DFT results

[r²SCAN] hexagonal HfSnAs2 [P-6m2], 119Sn Mössbauer resonance: δ_IS (Sn, rel. to CaSnO3 or SnO2) = 3.27 mm/s, nuclear quadrupole splitting of Sn = 0.14 mm/s, electric field gradient (EFG) V_zz at tin nuclei = -1.74 ×10²¹ V/m², η_Q(Sn) = 0.00
[r²SCAN] ScMgPdSn [F-43m], 119Sn Mössbauer spectrum: δ_IS (Sn, rel. to CaSnO3 or SnO2) = 1.95 mm/s, nuclear quadrupole splitting of Sn = 0.00 mm/s
[r²SCAN] cubic Sr2FeSnO6 [Fm-3m], 119Sn Mössbauer resonance: δ_IS (Sn, rel. to CaSnO3 or SnO2) = 0.14 mm/s, nuclear quadrupole splitting of Sn = 0.00 mm/s